Simulation summary

Formula; Space group; Functional; Result
cubic spinel cadmium stannate; -; SevenNet-l3i5 (machine-learned potential); "unit-cell volume 812.3 Å³; number of atoms in the cell 56"
Ba2AgCuAs2; P-6m2; DFT (PBEsol); "unit cell volume 153.3 Å³; number of formula units Z 1"
orthorhombic SnPN3; Amm2; DFT (PBEsol); "volume of the unit cell (Z = 2) 137.6 Å³; volume per atom 13.76 Å³"
AgAuN4Te2; P-1; BEEF-vdW; "volume of the conventional unit cell (8 atoms) 242.8 Å³; volume per atom 30.36 Å³"
tetragonal Li2MgPuO4; I-4m2; r2SCAN meta-GGA; "volume of the conventional unit cell 174.2 Å³; number of atoms in the cell 16"
rhombohedral KNb2B2O2; R-3m; r2SCAN meta-GGA; unit cell volume (hexagonal axes, 21 atoms) 237.9 Å³
monoclinic K4AuCuAsP; Cm; MS1; "cell volume V (16 atoms) 453.2 Å³; volume per atom 28.33 Å³"
orthorhombic Ir6Zn3ZrAl2; Immm; PET-OMat-S (machine-learned potential); "volume of the unit cell 349.1 Å³; number of formula units Z 2"
tetragonal ordered Ge0.5Si0.5S2; I-4; r2SCAN meta-GGA; unit cell volume (12 atoms) 279.2 Å³
monoclinic KLiMg2Br6; C2/c; r2SCAN+rVV10; "volume of the conventional unit cell 1279 Å³; number of formula units Z 4"
tetragonal CoPtNi2Al4; P4mm; SevenNet-0 (machine-learned potential); "unit cell volume 101.0 Å³; number of atoms in the cell 8"
tetragonal Zr2SiTeSe; P4/nmm; r2SCAN meta-GGA; "unit cell volume 215.4 Å³; number of atoms in the cell 10"
tetragonal TiMoCo4Ag2; P-4m2; DFT-LDA; "unit-cell volume (Z = 1) 98.99 Å³; volume per atom 12.37 Å³"
tetragonal NbWAu8; P4/m; SCAN; volume of the unit cell (Z = 1) 167.8 Å³
tetragonal Na2SeI4; I4/mmm; HSE06 hybrid DFT; "unit cell volume 535.5 Å³; number of atoms in the cell 14"
CaZnO2; P3m1; DFT (PBEsol); "cell volume 138.1 Å³; number of formula units Z 3"